Calculated properties

| Formula | Space group | Functional | Small-sphere absorption in water over the 400–700 nm range [μm²/μm³] | Small-sphere absorption in water over the 700–1350 nm range [μm²/μm³] |
|---|---|---|---|---|
| Al<sub>3</sub>Pt<sub>2</sub>Ir | P4/mmm, #123 | r2SCAN | 19 | 7.5 |
| InBa<sub>2</sub>Sb<sub>2</sub> | Cmc2<sub>1</sub>, #36 | r²SCAN+rVV10 | 10 | 4.7 |
| GaIrNiMn | I-4m2, #119 | r2SCAN | 12 | 3.1 |
| Zn<sub>2</sub>Sr<sub>3</sub> | P4/mbm, #127 | r2SCAN | 57 | 5.1 |
| Sn<sub>3</sub>PtPd<sub>4</sub>Sr<sub>2</sub> | P-4m2, #115 | r2SCAN | 31 | 6.0 |
| MgIrGa5 | P4/mmm | r2SCAN | 11 | 3.6 |
| Ti6MoGa | P-6m2 | r2SCAN | 13 | 3.6 |
| Zr<sub>4</sub>C<sub>3</sub>P | P6<sub>3</sub>/mmc, #194 | r2SCAN | 14 | 5.8 |